Calculations on SrIn3 (space group No. 59) with r2SCAN yield a 5s-projected electron count per In site in the occupied bands of 1.3, an In 5s-band center vs. EF (occupied states) of -5.23 eV, a 5p-projected electron count per In site in the occupied bands of 2.2 and an In 5p-band center vs. EF (occupied states) of -2.80 eV.
With r2SCAN, we obtain for La4AgSn8 (space group Pmm2) a 5s-projected electron count per Sn site in the occupied bands of 1.4, a Sn 5s-band center vs. EF (occupied states) of -7.01 eV, a 5p-projected electron count per Sn site in the occupied bands of 2.7 and a Sn 5p-band center vs. EF (occupied states) of -2.14 eV.
With r2SCAN, we obtain for Sc3N2 (space group No. 166) a 3d-projected electron count per Sc site in the occupied bands of 1.6, a Sc 3d-band center vs. EF (occupied states) of -2.77 eV, a 2p-projected electron count per N site in the occupied bands of 4.2 and a N 2p-band center vs. EF (occupied states) of -4.12 eV.
Calculations on Ba4Zn5Al (space group No. 107) with r2SCAN yield a 5p-projected electron count per Ba site in the occupied bands of 6.0, a Ba 5p-band center vs. EF (occupied states) of -14.30 eV, a 3d-projected electron count per Zn site in the occupied bands of 10, a Zn 3d-band center vs. EF (occupied states) of -7.17 eV, a 3p-projected electron count per Al site in the occupied bands of 3.6 and an Al 3p-band center vs. EF (occupied states) of -2.19 eV.
Calculations on ZrTi2AuC (space group No. 123) with r2SCAN yield a 4d-projected electron count per Zr site in the occupied bands of 3.1, a Zr 4d-band center vs. EF (occupied states) of -2.63 eV, a 3d-projected electron count per Ti site in the occupied bands of 2.8, a Ti 3d-band center vs. EF (occupied states) of -2.02 eV, a 5d-projected electron count per Au site in the occupied bands of 9.5 and an Au 5d-band center vs. EF (occupied states) of -4.96 eV.
Calculations on CuNiMnSe3 (space group P21/m) with r2SCAN+rVV10 yield a 4p-projected electron count per Se site in the occupied bands of 4.6 and a Se 4p-band center vs. EF (occupied states) of -3.46 eV.
Calculations on BaCaSc2F10 (space group I4/mmm) with r2SCAN yield a 5p-projected electron count per Ba site in the occupied bands of 5.9, a centre of gravity of the occupied Ba 5p states with respect to the top of the valence band of -8.60 eV, a 3d-projected electron count per Sc site in the occupied bands of 1.0, a centre of gravity of the occupied Sc 3d states with respect to the top of the valence band of -2.36 eV, a 2p-projected electron count per F site in the occupied bands of 5.7 and a centre of gravity of the occupied F 2p states with respect to the top of the valence band of -1.54 eV.
Calculations on Th(AsO4)Br (space group No. 12) with r2SCAN yield a 6d-projected electron count per Th site in the occupied bands of 1.4, a centre of gravity of the occupied Th 6d states with respect to the top of the valence band of -4.21 eV, a 5f-projected electron count per Th site in the occupied bands of 0.6, a centre of gravity of the occupied Th 5f states with respect to the top of the valence band of -3.12 eV, a 4s-projected electron count per As site in the occupied bands of 0.5 and a centre of gravity of the occupied As 4s states with respect to the top of the valence band of -9.62 eV.
With r2SCAN+rVV10, we obtain for RbBr·H2O (space group Pmma) a 4p-projected electron count per Rb site in the occupied bands of 6.0, a centre of gravity of the occupied Rb 4p states with respect to the top of the valence band of -8.59 eV, a 2p-projected electron count per O site in the occupied bands of 5.1, a centre of gravity of the occupied O 2p states with respect to the top of the valence band of -3.50 eV, a 1s-projected electron count per H site in the occupied bands of 0.4 and a centre of gravity of the occupied H 1s states with respect to the top of the valence band of -6.36 eV.
With r2SCAN, we obtain for La6Ag5In (space group No. 65) a 5d-projected electron count per La site in the occupied bands of 2.2, a La 5d-band center vs. EF (occupied states) of -1.76 eV, a 4f-projected electron count per La site in the occupied bands of 0.1, a La 4f-band center vs. EF (occupied states) of -1.40 eV, a 4d-projected electron count per Ag site in the occupied bands of 9.7 and an Ag 4d-band center vs. EF (occupied states) of -5.06 eV.
With r2SCAN, we obtain for NaEuVO4 (space group No. 63) a 2p-projected electron count per O site in the occupied bands of 4.8 and an O 2p-band center vs. EF (occupied states) of -5.41 eV.
With r2SCAN, we obtain for Sc3Ga2 (space group P4/mbm) a 3d-projected electron count per Sc site in the occupied bands of 1.7, a Sc 3d-band center vs. EF (occupied states) of -1.15 eV, a 4s-projected electron count per Ga site in the occupied bands of 1.2, a Ga 4s-band center vs. EF (occupied states) of -6.34 eV, a 4p-projected electron count per Ga site in the occupied bands of 2.7 and a Ga 4p-band center vs. EF (occupied states) of -1.88 eV.